Simulation summary

TiSr2O3 (Immm, #71), double counting: following, bands: r2scan, kelvin: 600, wavelength: 633 / r2SCAN+DMFT at 600 K with no U on the anions / paramagnet's gap in DMFT's optics 0.0 eV / reflectance at 633 nm by DMFT 31 % / absorption coefficient at 633 nm by DMFT 23.0 per μm / weight of the conductivity under 0.5 eV by DMFT, as a share of the bands' 71 % / solar absorptance of a metal's flat surface by DMFT 71 %
MnLaTe4 (P4/nmm, #129), double counting: fixed, kelvin: 600, wavelength: 633 / r2SCAN+DMFT at 600 K with no U on the anions and a fixed double counting / paramagnet's gap in DMFT's optics 0.0 eV / reflectance at 633 nm by DMFT 46 % / absorption coefficient at 633 nm by DMFT 30.0 per μm / weight of the conductivity under 0.5 eV by DMFT, as a share of the bands' 88 % / solar absorptance of a metal's flat surface by DMFT 50 % / daylight transmittance of a metal's 10 nm film by DMFT 65 %